compound, space group, theory, result
cubic Th3Y, Pm-3m, r2SCAN+D3(BJ), unit cell volume 127.1 Å³; number of atoms in the cell 4; volume per atom 31.77 Å³
orthorhombic CoFe5B2, Pmmm, r2SCAN, cell volume V 159.0 Å³; number of atoms in the cell 16; volume per atom 9.940 Å³
BaSnSb2S6, P63/mmc, r2SCAN, cell volume V (Z = 2) 555.4 Å³
1T-TiS2, -, PBE+D3, unit cell volume 54.06 Å³; number of formula units Z 1
orthorhombic B4N3As, Imm2, PBE+D3(BJ), unit cell volume (Z = 2) 173.7 Å³
rutile WO2, -, PBEsol, unit cell volume (6 atoms) 66.02 Å³
SrCo3Ga2, P6/mmm, r2SCAN, unit-cell volume 97.26 Å³; number of formula units Z 1; volume per atom 16.21 Å³
orthorhombic SnSiO4, Pnc2, optB86b-vdW, conventional cell volume 119.3 Å³; number of formula units Z 2